Simulation summary

When Immm CsO(010) on Fm-3m PbSe(111) is calculated with r²SCAN+rVV10, the work of separation per unit area is 0.49 J/m2, the shortest interatomic distance across the interface is 2.44 Å and the dipole potential step across the interface is -0.75 eV.
We ran r²SCAN+rVV10 on a CdO (100)/GaAs (110) stack and found that its work of separation per unit area is 0.707 J/m2 and its shortest interatomic distance across the interface is 1.86 Å.